DFT (r2SCAN) predicts that RbIn$_{4}$ (I4/mmm) has a bulk modulus of 31 GPa.

CAM-B3LYP predicts that RbY(TeO$_{3}$)$_{2}$ (Pnma) (r2SCAN-optimized structure) has a theoretical direct band gap of 7.29 eV.

DFT (r2SCAN) predicts that Ca$_{2}$PdF$_{6}$ (Cmce) has an ε$_{s}$ of 6.7.

hybrid DFT (HSE06) predicts that a (1 0 0)-oriented surface of Sr$_{2}$LaTa$_{3}$O$_{11}$ (Immm) (outermost layer Sr$_{2}$LaTa$_{3}$O$_{11}$, subsurface Sr$_{2}$LaTa$_{3}$O$_{11}$, from the bulk band edges) has a surface IP of 6.19 eV.

DFT (r2SCAN) gives SrPtIn$_{3}$ (I4mm) an absorption cross section per unit volume of a small sphere in water from 400 to 700 nm of 23 μm²/μm³ and an absorption cross section per unit volume of a small sphere in water from 700 to 1350 nm of 4.7 μm²/μm³.

DFT (r2SCAN) predicts that YTa$_{7}$O$_{19}$ (P-6c2) has an average on-site harmonic force constant for yttrium of 139 N/m, an average on-site harmonic force constant for tantalum of 495 N/m and an average on-site harmonic force constant for oxygen of 248 N/m.

DFT (r2SCAN) predicts that LuB$_{2}$C$_{2}$ (P4/mbm) has a modulus of rigidity of 128 GPa and a Young's modulus E of 314 GPa.

DFT (r2SCAN) predicts that MnAlF5 (Immm) (+2.4% biaxial strain in the (100) plane) has a lowest zone-center optical phonon frequency (negative if imaginary) of 82.04 cm-1.

DFT (PBEsol) gives MgCd$_{2}$S$_{3}$ (P-3m1) a single-crystal elastic constant C33 of 134.1 GPa, a single-crystal elastic constant C44 of 42.37 GPa, a Poisson's ratio (Voigt–Reuss–Hill average) of 0.283, a polycrystalline longitudinal elastic wave velocity v$_{l}$ of 5.229 km/s, a transverse elastic wave velocity in the polycrystal of 2.875 km/s and a Debye temperature Θ$_{D}$ from the average sound velocity of 357.4 K.

DFT (r2SCAN) gives W$_{2}$MoRu (Fm-3m) (remark: doubtful) a lowest zone-center optical phonon frequency (negative if imaginary) of -44.23 cm-1.

DFT (r2SCAN) gives CaV$_{2}$O$_{6}$ (C2/m) a V$_{zz}$(Ca) of 2.25 ×10²¹ V/m², a Ca quadrupolar asymmetry parameter η$_{Q}$ of 0.39, a Ca quadrupolar coupling constant C$_{Q}$ (absolute value) of 2.22 MHz, a highest zero-field quadrupole resonance frequency of the Ca nuclei of 0.468 MHz, a V$_{zz}$(V) of 4.58 ×10²¹ V/m² and a V quadrupolar asymmetry parameter η$_{Q}$ of 0.84.

DFT (r2SCAN) gives LiMoO2(AsO4) (Pna21) an electron occupation of the 4d subshell per molybdenum atom of 3.4, a normalized first moment of the occupied Mo 4d projected density of states about the VBM of -3.92 eV, an electron occupation of the 4s subshell per arsenic atom of 0.5, a normalized first moment of the occupied As 4s projected density of states about the VBM of -8.59 eV, an electron occupation of the 4p subshell per arsenic atom of 1.2 and a normalized first moment of the occupied As 4p projected density of states about the VBM of -4.76 eV.